{"compound": "P4/nmm AcOBr(001) on Fm-3m SrS(100)", "method": "r2SCAN+rVV10", "ideal work of separation [J m⁻²]": 0.472, "minimum interfacial distance [Å]": 3.06, "interface dipole barrier [eV]": 0.561}
{"compound": "I4/mmm ZrH2(101) on I41/amd YSi2(001)", "method": "r2SCAN+rVV10", "ideal work of separation [J m⁻²]": 1.99, "minimum interfacial distance [Å]": 2.26, "work function difference (film minus the substrate) [eV]": -0.575}